Within DFT-r2SCAN, tetragonal MgPd4Ag4 (I4/mmm) is found to have a volume of the unit cell (Z = 2) of 289.1 Å³.

monoclinic NbTeS (P2/m) was studied in rVV10, where its unit cell volume equals 143.6 Å³ and its number of formula units Z equals 2.

cubic KCaWNbO6 (F-43m) was studied in TPSS, where its unit cell volume equals 512.9 Å³ and its number of formula units Z equals 4.

tetragonal PoAlGaS4 (I-4) was studied in r²SCAN+D4, where its unit cell volume equals 335.4 Å³ and its number of formula units Z equals 2.

NbCoAl (Pnma) was studied in DFT-PBEsol, where its unit cell volume (12 atoms) equals 169.8 Å³ and its volume per atom equals 14.15 Å³.

CaNi4B (P6/mmm) was studied in DFT-PBEsol, where its unit cell volume (Z = 2) equals 144.5 Å³ and its volume per atom equals 12.04 Å³.

triclinic Cd2Pb2SbPAs2 (P1) was studied in PET-OMAD-S (machine-learned potential), where its unit cell volume equals 480.9 Å³ and its number of atoms in the cell equals 16.

rhombohedral WHfS2Se2 (R3m) was studied in rVV10, where its unit cell volume (hexagonal axes) equals 391.6 Å³ and its number of formula units Z equals 3.

trigonal Cd2Mg6S5Se3 (P3m1) was studied in DFT-PBEsol, where its conventional cell volume equals 389.8 Å³ and its number of atoms in the cell equals 16.

SnTaO3F (Cc) was studied in r²SCAN+rVV10, where its unit-cell volume equals 338.4 Å³ and its number of formula units Z equals 4.

Within OFR2, HfTiAsB (P63mc) is found to have a unit-cell volume (8 atoms) of 122.6 Å³.

Within PET-OMAD-S (machine-learned potential), rhombohedral Lu4RuAuAg2 (R-3m) is found to have a volume of the conventional unit cell (hexagonal axes, Z = 3) of 490.8 Å³.

Within DFT-r2SCAN, hexagonal Ca3ZnAl3Sn2 (P-62m) is found to have a unit cell volume (9 atoms) of 209.0 Å³.

rhombohedral In2AlGaS6 (R3) was studied in PET-OMat-S+D3(BJ) (machine-learned potential), where its unit cell volume (hexagonal axes) equals 590.0 Å³ and its number of formula units Z equals 3.

monoclinic HB4O5F3 (Pc) was studied in DFT-r2SCAN, where its unit cell volume equals 228.0 Å³ and its number of atoms in the cell equals 26.

Ir4Cd3Si (I4/mmm) was studied in PET-MAD-S 1.6 (machine-learned potential), where its unit cell volume equals 249.8 Å³, its number of formula units Z equals 2 and its volume per atom equals 15.61 Å³.

Co3Sn2 (Pnma) was studied in DFT-r2SCAN, where its unit cell volume equals 305.8 Å³ and its number of atoms in the cell equals 20.

tetragonal NaAlSiSe4 (I-4) was studied in DFT-PBEsol, where its unit cell volume equals 357.4 Å³ and its number of formula units Z equals 2.

Within r²SCAN+U, orthorhombic LiCuMnO4 (Imma) is found to have a cell volume of 272.4 Å³, a number of atoms in the cell of 28 and a volume per atom of 9.730 Å³.

triclinic Cu2C4N2H4IBr (P1) was studied in rVV10, where its cell volume V (Z = 1) equals 202.0 Å³.

orthorhombic Cd2Mg2STe3 (Pmm2) was studied in DFT (LDA), where its volume of the unit cell equals 244.1 Å³ and its number of formula units Z equals 1.

monoclinic ZrTiVO6 (P2/c) was studied in r²SCAN+U, where its cell volume equals 747.4 Å³ and its number of formula units Z equals 8.

cubic V6RhPd (Pm-3) was studied in OFR2, where its unit cell volume (8 atoms) equals 106.8 Å³.

Within DFT-r2SCAN, hexagonal Li3Nb2B6 (P-6m2) is found to have a cell volume of 124.8 Å³ and a number of atoms in the cell of 11.

Within DFT (LDA), chromium germanium carbide MAX phase (P6_3/mmc) is found to have a volume of the unit cell (8 atoms) of 84.48 Å³.

Within DFT-r2SCAN, monoclinic Zr3MoVRuSi3 (Pm) is found to have a unit cell volume of 148.0 Å³ and a number of formula units Z of 1.

Within DFT-r2SCAN, rhombohedral CaAg (R-3m) is found to have a volume of the unit cell (hexagonal axes) of 150.2 Å³, a number of atoms in the cell of 6 and a volume per atom of 25.03 Å³.

Within SevenNet-l3i5 (machine-learned potential), Au2Pd2In (C2/m) is found to have a volume of the conventional unit cell of 175.8 Å³ and a number of atoms in the cell of 10.

BaPdZn3 (Imma) was studied in DFT-r2SCAN, where its cell volume equals 448.8 Å³, its number of formula units Z equals 4 and its volume per atom equals 22.44 Å³.

Within DFT-HSE06, monoclinic CsVCl6 (C2/m) is found to have a unit cell volume (Z = 2) of 536.3 Å³.

Within DFT-HSE06, tetragonal ZrIr2Li (P4/mmm) is found to have a cell volume V (Z = 1) of 59.97 Å³.

K2CdBr2Cl2 (C2/m) was studied in DFT (LDA), where its conventional cell volume (14 atoms) equals 393.1 Å³.